First-principles data

When the (010) facet of MoSi<sub>2</sub> (space group Pnma, No. 62) (slab: large) is calculated with r²SCAN, the adsorption energy of H<sub>2</sub>O calculated with the r²SCAN functional is -0.73 eV, the adsorption energy of NH<sub>3</sub> calculated with the r²SCAN functional is -1.11 eV and the r²SCAN relative adsorption energy ΔΔE_ads(H<sub>2</sub>O − NH<sub>3</sub>) is 0.39 eV.